orthorhombic La2Ni8SiGe (space group Immm) by PBEsol -> unit cell volume 337.4 Å³, number of formula units Z 2, volume per atom 14.06 Å³
monoclinic Lu2TaNbO8 (space group P2) by PBEsol -> unit cell volume 140.2 Å³, number of atoms in the cell 12, volume per atom 11.68 Å³
GdTiTaO6 (space group Pnc2) by r2SCAN -> unit cell volume 431.3 Å³, number of formula units Z 4
monoclinic Cu4Au (space group C2/m) by r2SCAN -> unit cell volume (10 atoms) 127.9 Å³
cubic ZrV2Sn (space group Fm-3m) by r2SCAN -> unit cell volume (16 atoms) 289.6 Å³
CaZnO2 (space group P-4m2) by rigid-ion Morse (force field) (remark: doubtful: it relaxed to a cell whose proportions differ from the given one's by over 8%) -> unit cell volume (Z = 1) 58.65 Å³
monoclinic Sc5AsS5 (space group C2/m) by r2SCAN -> unit cell volume 433.4 Å³, number of atoms in the cell 22
CdZr2O2 (space group I4/mmm) by r2SCAN -> unit cell volume (Z = 2) 160.4 Å³
tetragonal La2P (space group I4/mmm) by r2SCAN -> unit cell volume 328.9 Å³, number of formula units Z 4, volume per atom 27.41 Å³
orthorhombic cadmium zirconate (space group Pnma) by PBEsol -> unit cell volume (Z = 4) 249.6 Å³
monoclinic Hf2TiNiPd3As4 (space group Pm) by r2SCAN -> unit cell volume 187.8 Å³, number of formula units Z 1
2H delafossite copper aluminum dioxide by PBEsol -> unit cell volume (Z = 2) 79.41 Å³, volume per atom 9.927 Å³
CuAgBr2Cl2 (space group C2) by rVV10 (remark: not the ground state) -> unit cell volume 603.0 Å³, number of atoms in the cell 24
YAgSe2 (space group Cm) by r2SCAN -> unit cell volume 392.6 Å³, number of atoms in the cell 16
orthorhombic Pb3HgSTe3 (space group Amm2) by PET-OMAD-S (machine-learned potential) -> unit cell volume 508.3 Å³, number of formula units Z 2
monoclinic TiV3O8 (space group Cm) by PBE -> unit cell volume 278.8 Å³, number of atoms in the cell 24, volume per atom 11.62 Å³
monoclinic Ir4Ni3PdGe3Si5 (space group Pm) by PBEsol -> unit cell volume 222.5 Å³, number of formula units Z 1
skutterudite cobalt triphosphide by optB88-vdW -> unit cell volume 466.9 Å³, number of atoms in the cell 32
tetragonal TiV4GeB2 (space group I4/mcm) by r2SCAN -> unit cell volume (32 atoms) 379.5 Å³, volume per atom 11.86 Å³
rhombohedral InAl4P3As2 (space group R3m) by PET-OMat-S (machine-learned potential) -> unit cell volume (hexagonal axes) 688.8 Å³, number of atoms in the cell 30, volume per atom 22.96 Å³
orthorhombic SnCdZnO3 (space group Imm2) by PBEsol -> unit cell volume (12 atoms) 187.0 Å³, volume per atom 15.58 Å³
tetragonal Sc4CAs2 (space group I4/mmm) by r2SCAN -> unit cell volume (14 atoms) 261.3 Å³, volume per atom 18.66 Å³
cubic calcium fluoride hydride (space group F-43m) by r2SCAN -> unit cell volume (12 atoms) 159.6 Å³, volume per atom 13.30 Å³
orthorhombic ZrSiGe2 (space group Amm2) by PBE -> unit cell volume 168.0 Å³, number of atoms in the cell 8, volume per atom 21.00 Å³
RuSO4 (space group Cmcm) by HSE06 -> unit cell volume 272.2 Å³, number of formula units Z 4
Na9Li4Fe3Zr3Ti5O27 (space group P1) by r2SCAN -> unit cell volume 561.5 Å³, number of atoms in the cell 51
triclinic TiRhPtPd (space group P-1) by HISS+SOC -> unit cell volume 57.01 Å³, number of formula units Z 1
Li4CoRuO6 (space group C2) by r2SCAN+U -> unit cell volume 203.5 Å³, number of formula units Z 2, volume per atom 8.480 Å³
KTe3 (space group C2/m) by LDA -> unit cell volume 605.8 Å³, number of atoms in the cell 16
Ba2AgGa (space group Amm2) by r2SCAN -> unit cell volume (8 atoms) 285.6 Å³
baddeleyite-type hafnium(IV) oxide by r2SCAN -> unit cell volume 138.4 Å³, number of atoms in the cell 12
trigonal In4Ga2P3Sb3 (space group P3m1) by PBEsol -> unit cell volume (Z = 1) 336.1 Å³, volume per atom 28.01 Å³